HSE06+D3 predicts that a nanosheet of Zr3S5Te [P31m] (3L) has a cleavage energy of 0.23 J m-2.